Calculated properties

Within GGA-PBE, TiSi2C3 (space group I-4m2, no. 119) is found to have a unit cell volume of 137.5 Å³ and a number of formula units Z of 2. Ce3PuO7 (space group Cmcm, no. 63) was studied in r²SCAN+U, where its cell volume (44 atoms) equals 675.8 Å³ and its volume per atom equals 15.36 Å³. AgCuHgGeTe4 (space group I-4, no. 82) was studied in r²SCAN, where its conventional cell volume equals 486.6 Å³ and its number of formula units Z equals 2. Hf4TiN4 (space group I4/m) was studied in BEEF-vdW, where its conventional cell volume equals 226.3 Å³, its number of atoms in the cell equals 18 and its volume per atom equals 12.57 Å³.